Simulation summary

magnesium fluoride (MgF₂) (space group P-3m1); PBE+D3(BJ); unit-cell volume (3 atoms): 36.50 Å³; volume per atom: 12.17 Å³
ordered Cd₀.₂₅Hg₀.₂₅Zn₀.₅Te₀.₂₅Se₀.₇₅ (space group Cm); PET-OMat-S (machine-learned potential); unit cell volume (16 atoms): 453.7 Å³; volume per atom: 28.35 Å³
NiAs-type ZrTe; r2SCAN; volume of the unit cell: 96.44 Å³; number of formula units Z: 2; volume per atom: 24.11 Å³
Ag2CoNiAl4 (space group P4mm); PBEsol; unit cell volume: 109.7 Å³; number of atoms in the cell: 8
C₂₄H₃₂FeN₈O₄ (space group P-1); r2SCAN+rVV10; cell volume V: 652.7 Å³; number of formula units Z: 1
Hf-Au-Zn compound HfAuZn (space group P-6m2); LDA; cell volume: 49.37 Å³; number of formula units Z: 1; volume per atom: 16.46 Å³
copper magnesium chromium fluoride (CuMg₃Cr₈F₄₈) (space group P-1); r2SCAN+U+rVV10; volume of the unit cell (Z = 1): 700.8 Å³; volume per atom: 11.68 Å³
LiYGe2O6 (space group C2/c); r2SCAN; unit cell volume (40 atoms): 517.6 Å³
Sm₄O₄BrCl₃ (space group P4mm); PBE; unit cell volume: 226.3 Å³; number of formula units Z: 1
Al₂NP (space group Pmn2₁); HSE06; unit cell volume: 116.5 Å³; number of atoms in the cell: 8; volume per atom: 14.56 Å³
Sc-Zn-Sn compound ScZnSn₂ (space group P4/mmm); r2SCAN; cell volume: 84.80 Å³; number of atoms in the cell: 4; volume per atom: 21.20 Å³
copper zinc telluride (Cu₈Zn₁₅Te₆) (space group P-4m2); r2SCAN; volume of the conventional unit cell: 553.3 Å³; number of formula units Z: 1; volume per atom: 19.08 Å³
Mg11Cd6InSe6S12 (space group P1); r2SCAN; unit cell volume: 1796 Å³; number of atoms in the cell: 72
AgInSnTe₃Se (space group P1); PET-OMAD-S (machine-learned potential); volume of the conventional unit cell (7 atoms): 221.4 Å³
beta-Sn (space group I41/amd); GFN1-xTB (tight binding); cell volume V: 89.05 Å³; number of atoms in the cell: 4
molybdenum rhenium oxide (Mo₅Re₃O₂₄) (space group P1); r2SCAN+U; unit cell volume (32 atoms): 423.4 Å³; volume per atom: 13.23 Å³
titanium cobalt iridium arsenide (Ti₄Co₃IrAs₄) (space group P-43m); HSE06; cell volume V: 177.9 Å³; number of formula units Z: 1
SrAg2GeSi (space group I4mm); PET-OMat-S (machine-learned potential); cell volume V: 212.7 Å³; number of atoms in the cell: 10
Sr-Ir-Zn compound Sr₂Ir₂Zn (space group Immm); r2SCAN; volume of the conventional unit cell (10 atoms): 227.5 Å³
gallium arsenide (GaAs₅) (space group Cc); optB88-vdW; unit cell volume (24 atoms): 621.7 Å³
titanium gallium tantalum carbide (TiGaTa₂C₄) (space group P2/m); vdW-DF2; volume of the conventional unit cell (8 atoms): 92.50 Å³
Sc-Pt-Ga-Sn compound Sc₂Pt₄GaSn (space group Amm2); r2SCAN; volume of the conventional unit cell: 281.6 Å³; number of formula units Z: 2
hafnium niobium germanide (Hf₂NbGe₂) (space group P4/mbm); HSE06; conventional cell volume: 180.1 Å³; number of atoms in the cell: 10
In3AsSb2 (space group I-4m2); PET-MAD-S 1.6 (machine-learned potential); conventional cell volume: 391.9 Å³; number of formula units Z: 2
BaSrAl4S4Se4 (space group C222); r2SCAN; unit cell volume (28 atoms): 742.9 Å³
Li-Tl compound Li₃Tl (space group Pm-3m); r2SCAN; cell volume: 76.16 Å³; number of atoms in the cell: 4
WPtTe4 (space group P21/m); r2SCAN+D3(BJ); unit cell volume: 318.7 Å³; number of formula units Z: 2
La-Ir-Rh compound La₃Ir₇Rh₂ (space group R-3m); r2SCAN; volume of the unit cell (hexagonal axes, 36 atoms): 661.7 Å³; volume per atom: 18.38 Å³
La-Ag-In-Sn compound La₂Ag₄InSn₃ (space group P-4m2); r2SCAN; cell volume: 244.7 Å³; number of atoms in the cell: 10
Ba-Ir-Ag-In compound BaIrAgIn₂ (space group I4mm); r2SCAN; cell volume V: 253.7 Å³; number of formula units Z: 2; volume per atom: 25.37 Å³
bismuth copper oxide (BiCu₃O₄) (space group I4/mmm); r2SCAN+rVV10; unit cell volume: 414.7 Å³; number of formula units Z: 4; volume per atom: 12.96 Å³
Mg-Au-Zn compound MgAuZn₂ (space group I4/mmm); r2SCAN; unit cell volume: 125.3 Å³; number of atoms in the cell: 8